First-principles data

formula & space group & functional & remark & result \\
\hline
hexagonal SiC & #194 & DFT (LDA) & - & volume of the unit cell (4 atoms) 55.87 Å³; volume per atom 13.97 Å³ \\
NiAl & R-3m & DFT (LDA) & - & conventional cell volume (hexagonal axes) 69.92 Å³; number of atoms in the cell 6 \\
orthorhombic NbFeO$_4$ & #63 & MACE-MPA-0 (machine-learned potential) & - & cell volume (Z = 4) 328.8 Å³; volume per atom 13.70 Å³ \\
HfAg & P4/nmm & DFT (LDA) & - & unit cell volume 72.88 Å³; number of formula units Z 2 \\
monoclinic CuZnLi$_5$ & #5 & DFT-r2SCAN & - & conventional cell volume (Z = 2) 213.1 Å³ \\
BaMo2O5 & C2/m & PET-OMat-S (machine-learned potential) & - & unit cell volume (Z = 6) 688.4 Å³ \\
Al3B2As5 & Imm2 & TM & - & unit-cell volume (Z = 2) 373.1 Å³; volume per atom 18.66 Å³ \\
cubic Ga$_4$Ru$_3$Nb & #229 & DFT-r2SCAN & - & volume of the conventional unit cell 227.7 Å³; number of atoms in the cell 16 \\
orthorhombic CuCs$_2$I$_3$ & #63 & r2SCAN+rVV10 & - & cell volume 987.1 Å³; number of atoms in the cell 24 \\
cubic YbB$_6$ & #221 & r2SCAN0 & - & unit cell volume (Z = 1) 70.21 Å³ \\
tetragonal HgRbF$_4$ & #141 & DFT-r2SCAN & - & conventional cell volume 436.6 Å³; number of formula units Z 4 \\
Al4N2PSb & Cm & DFT-PBEsol & doubtful: the cells may differ in a second way, such as a distortion that only some of them made, so their differences needn't come from the stated change & unit cell volume 253.8 Å³; number of atoms in the cell 16 \\
tetragonal TaCuF$_6$ & #87 & DFT-r2SCAN & - & cell volume 258.2 Å³; number of atoms in the cell 16 \\
monoclinic VCuO$_3$ & #15 & DFT-HSE06 & - & unit cell volume (40 atoms) 500.8 Å³; volume per atom 12.52 Å³ \\
monoclinic InCdSr & #12 & DFT-PBEsol & - & volume of the conventional unit cell 338.1 Å³; number of formula units Z 4 \\
orthorhombic TiHfN$_2$ & #59 & DFT-PBE & - & unit cell volume 85.52 Å³; number of formula units Z 2 \\